DFT results

When monoclinic As2SeS2 (space group P21/c, no. 14) is calculated with perturbation theory (r2SCAN), the AMSET input high-frequency relative permittivity is 8.3.
When hexagonal Cs2KSb (space group P63/mmc, no. 194) (temperature: 300, bands: hse06, carriers: holes, doping: 19) is calculated with perturbation theory (r2SCAN), the AMSET input high-frequency relative permittivity is 6.1.